DFT results

- hexagonal NbInS2 [P-6m2]: MACE-MPA-0 (machine-learned potential) unit cell volume 85.90 Å³, number of formula units Z 1
- monoclinic MgPb2SnTe4 [P2/m]: GGA-PBEsol volume of the unit cell 247.7 Å³, number of formula units Z 1
- Y6Fe2In [Immm]: r²SCAN+rVV10 volume of the conventional unit cell (Z = 4) 940.3 Å³, volume per atom 26.12 Å³
- tetragonal PtCd8 [I4/mmm]: optPBE-vdW conventional cell volume 383.7 Å³, number of formula units Z 2
- rhombohedral SnZrS3 [R3m]: SevenNet-l3i5 (machine-learned potential) unit-cell volume (hexagonal axes) 400.7 Å³, number of formula units Z 3
- tetragonal Cs2AuPCl6 [P4/mmm]: r²SCAN+D3(BJ) cell volume 270.6 Å³, number of atoms in the cell 10
- hexagonal MnPd3 [P6_3/mmc]: r²SCAN volume of the unit cell 119.4 Å³, number of formula units Z 2, volume per atom 14.93 Å³
- rhombohedral Hg2NiTeO6 [R-3]: r²SCAN+U+rVV10 unit cell volume (hexagonal axes) 352.5 Å³, number of atoms in the cell 30
- trigonal Li2NaTa3O9 [P-3m1]: r²SCAN+D3(BJ)-ATM unit cell volume 183.1 Å³, number of atoms in the cell 15
- NiF3 [P-1]: r²SCAN+U unit cell volume 171.4 Å³, number of atoms in the cell 16
- Cu3TaSe2S2 [Cmm2]: GGA-PBE cell volume 358.7 Å³, number of formula units Z 2, volume per atom 22.42 Å³
- tetragonal LiMg6GaO8 [P4/mmm]: r²SCAN conventional cell volume 147.0 Å³, number of formula units Z 1